Calculated properties

According to r²SCAN, BaPtGeSi2 in I4mm has a reflectivity for light of wavelength 450 nm of 48 %, a reflectivity for light of wavelength 550 nm of 45 %, a reflectivity for light of wavelength 633 nm of 48 % and a reflectivity for light of wavelength 650 nm of 50 %.

At the r²SCAN+DMFT at 600 K with a fixed double counting, paramagnetic level, Ti3Nb2Mn7 in P-3m1 (double counting: fixed, bands: r2scan, kelvin: 600) shows a gap in the paramagnetic DMFT spectral function of 0.0 eV, a largest long-time local moment (z component, paramagnetic DMFT) of 0.83 μB and a largest unscreened (instantaneous) local moment along one axis within DMFT of 2.22 μB.